r2SCAN meta-GGA predicts that TiPd$_9$In$_2$ (space group P4/mmm, No. 123) has a conventional cell volume of 187.0 Å³ and a number of formula units Z of 1.

r2SCAN meta-GGA predicts that Pb$_5$Te$_4$I (space group I4/m, No. 87) has a conventional cell volume (20 atoms) of 720.2 Å³.

r²SCAN+rVV10 gives SrAlSiH (space group P3m1, No. 156) a conventional cell volume (4 atoms) of 75.76 Å³.

r2SCAN meta-GGA gives ScZrPSe (space group R3m, No. 160) a conventional cell volume (hexagonal axes) of 236.5 Å³ and a number of atoms in the cell of 12.